Simulation summary

Crystal, Symmetry, Functional, Remark, Net magnetic moment [μB/formula unit]
GeMo2O8, P2/c, HSE06, -, 0.00
TiGeO4, Cmmm, r2SCAN, -, 0.00
YCoIn2, P2/m, r2SCAN, the magnetic order is undecided, 1.7
Zr2Os3Ir, P63/mmc, r2SCAN, -, 0.00
Lu6V5SiO24, I-4m2, r2SCAN+U, the magnetic order is undecided, 1.00
polar lithium osmate, -, r2SCAN, -, 0.00
BaRuO4Cl, P-1, r2SCAN, -, 1.00
Li2NbF6, P-31m, r2SCAN, -, 0.00
NbTe3O9, Cc, r2SCAN, -, 0.00
trigonal V6C5, -, r2SCAN, -, 0.00
Ni2PbO4, Fd-3m, PBEsol+SOC, another spin order may be lower, 3.04
V3O2F6, P-1, r2SCAN+U, -, 0.00
(C4H4N2)(C2Br4), P21/c, r2SCAN+rVV10, -, 0.00
FeNi2, I4/mmm, WC, -, 3.74
FeCoPd, Pnma, PBEsol, another spin order may be lower, 4.73
Fe3AlB4, Pmmm, PBEsol, -, 3.33
Gd6IrCl11, C2/m, r2SCAN+rVV10, -, 0.00
BaYGaTaN3, Cmcm, r2SCAN, -, 0.00
TiMoSi2, P21, r2SCAN, -, 0.00
TaMoCo5Ni, P4/mmm, LDA, -, 0.00
Rb2AgVTe4, Fddd, r2SCAN, -, 0.00
EuCu9Zn2, P63/mmc, PBE+U, another spin order may be lower, 7.16
MgCrF6, P312, r2SCAN+U, -, 0.00
Zr3V3SiAs2, P-62m, MS-PBEl, another spin order may be lower, 4.31
Na3GaWN4, Pnna, PBEsol, -, 0.00
In6TeO12, R-3, r2SCAN, -, 0.00
Cd2Ga3CrO8, R-3m, r2SCAN+U, -, 0.00
Ca3Zr2O7, Cmc21, r2SCAN, -, 0.00
olivine LMP, -, PBEsol, not the ground state, 5.00
NaSi2BO6, I-4, r2SCAN, -, 0.00
Co2IrPt, Pmma, r2SCAN, -, 5.2
ThSe3 (thorium triselenide), P21/m, r2SCAN+rVV10, -, 0.00